Computed values

Q: What does DFT-r2SCAN give for triclinic K₈Ba₇Nb₈TeS₃₂ [P1]?
A: The conventional cell volume (56 atoms) is 1656 Å³.

Task: estimate the DFT-PBE result for orthorhombic Re₃B [Pnma].
Answer: conventional cell volume 201.6 Å³ and number of formula units Z 4

Q: What does DFT-PBEsol give for tetragonal Mg₂AuAlTe₄ [I4̄2m]?
A: The conventional cell volume is 500.7 Å³ and the number of atoms in the cell is 16.

Task: estimate the DFT-PBE result for tetragonal LuZrSb [I4/mmm].
Answer: conventional cell volume 293.1 Å³ and number of formula units Z 4

Q: What does DFT-PBEsol give for Cs3Cu2I5 [Pnma]?
A: The conventional cell volume is 1637 Å³ and the number of formula units Z is 4.

Q: What does DFT-r2SCAN give for orthorhombic AlTaO₄ [Pnc2]?
A: The conventional cell volume (Z = 2) is 121.2 Å³.

Q: What does CAM-B3LYP give for trigonal BaZn₂MgSi₂O₈ [P3̄]?
A: The conventional cell volume is 163.6 Å³ and the number of formula units Z is 1.

Q: What does DFT-PBEsol give for Ni3Cu3Sn2 [Amm2]?
A: The conventional cell volume (16 atoms) is 208.9 Å³.

Task: estimate the PBE+D3(BJ) result for monoclinic HfCl₄ [P2/c].
Answer: conventional cell volume 272.8 Å³, number of formula units Z 2 and volume per atom 27.28 Å³

Q: What does MACE-MPA-0 (machine-learned potential) give for tetragonal Na₄SeO₅ [I4]?
A: The conventional cell volume is 266.6 Å³, the number of formula units Z is 2 and the volume per atom is 13.33 Å³.

Task: estimate the PET-MAD-S 1.6 (machine-learned potential) result for TiVMo2N4 [P-6m2].
Answer: conventional cell volume (16 atoms) 152.7 Å³

Task: estimate the PET-MAD-S 1.6 (machine-learned potential) result for tetragonal ordered CdS₀.₅Se₀.₅ [P4̄m2].
Answer: conventional cell volume 108.2 Å³, number of atoms in the cell 4 and volume per atom 27.04 Å³

Q: What does DFT (LDA) give for orthorhombic TaNbCN [Imm2]?
A: The conventional cell volume (8 atoms) is 86.14 Å³.

Q: What does DFT-PBEsol give for FeB-type ZrSi?
A: The conventional cell volume is 138.2 Å³ and the number of formula units Z is 4.

Q: What does DFT-r2SCAN give for Rh2AgZn3 [Cmmm]?
A: The conventional cell volume (12 atoms) is 166.7 Å³.

Q: What does DFT-r2SCAN give for NiInAs [P4/nmm]?
A: The conventional cell volume is 104.8 Å³ and the number of formula units Z is 2.

Q: What does DFT-r2SCAN give for YZn2 [Imma]?
A: The conventional cell volume is 236.6 Å³ and the number of formula units Z is 4.

Task: estimate the r2SCAN+D3(BJ) result for CaFCl [R-3m].
Answer: conventional cell volume (hexagonal axes) 363.0 Å³ and number of formula units Z 6

Q: What does DFT-r2SCAN give for Cs2AgCuTe4 [I-4m2]?
A: The conventional cell volume (16 atoms) is 562.6 Å³.

Task: estimate the r2SCAN+rVV10 result for rhombohedral Pb₃AlF₉ [R3̄].
Answer: conventional cell volume (hexagonal axes, Z = 6) 1129 Å³ and volume per atom 14.47 Å³

Q: What does rigid-ion Morse (force field) give for orthorhombic GeSiO₄ [Imm2]?
A: The conventional cell volume is 469.6 Å³, the number of formula units Z is 4 and the volume per atom is 19.57 Å³.

Q: What does r2SCAN+rVV10 give for C6H3O3NI2 [P-1]?
A: The conventional cell volume (30 atoms) is 421.5 Å³ and the volume per atom is 14.05 Å³.

Q: What does DFT-r2SCAN give for rhombohedral ScGaGeO [R3̄m]?
A: The conventional cell volume (hexagonal axes) is 395.7 Å³, the number of atoms in the cell is 24 and the volume per atom is 16.49 Å³.

Task: estimate the r2SCAN+U result for spiroffite-type Co₂Te₃O₈.
Answer: conventional cell volume 764.9 Å³ and number of atoms in the cell 52

Q: What does DFT-PBEsol give for BaSc4Ga5 [P4/mmm]?
A: The conventional cell volume (Z = 1) is 202.9 Å³.

Task: estimate the r2SCAN+rVV10 result for monoclinic Rb₅V₂S₆ [C2/c].
Answer: conventional cell volume 1674 Å³ and number of formula units Z 4

Task: estimate the DFT-PBEsol result for NaLiRaSnSe4 [I-4].
Answer: conventional cell volume (16 atoms) 454.6 Å³

Q: What does DFT-r2SCAN give for Ca2LaGaS5 [P21/m]?
A: The conventional cell volume is 433.4 Å³ and the number of formula units Z is 2.

Q: What does DFT-PBEsol give for Ta5Tl3 [Cmmm]?
A: The conventional cell volume (16 atoms) is 304.3 Å³.

Q: What does r2SCAN+rVV10 give for triclinic C₁₈H₂₀Cl₆N₂O₂Pt [P1̄]?
A: The conventional cell volume (Z = 1) is 544.4 Å³ and the volume per atom is 11.11 Å³.

Task: estimate the DFT-r2SCAN result for trigonal SrTeWO₆ [P3].
Answer: conventional cell volume 136.3 Å³ and number of atoms in the cell 9

Q: What does DFT-r2SCAN give for Au4Ge5P3 [P1]?
A: The conventional cell volume is 247.7 Å³ and the number of formula units Z is 1.